Within DFT-r2SCAN, monoclinic CaGa$_{4}$O$_{7}$ (space group C2/c) is found to have a square root of the per-axis mean-square displacement (MSD) of Ca at 298 K of 0.089 Å, a square root of the per-axis mean-square displacement (MSD) of Ga at 298 K of 0.079 Å and a square root of the per-axis mean-square displacement (MSD) of O at 298 K of 0.098 Å.
rhombohedral KYO$_{2}$ (space group R-3m) was studied in DFT-r2SCAN, where its square root of the per-axis mean-square displacement (MSD) of K at 298 K equals 0.107 Å, its square root of the per-axis mean-square displacement (MSD) of Y at 298 K equals 0.067 Å and its square root of the per-axis mean-square displacement (MSD) of O at 298 K equals 0.080 Å.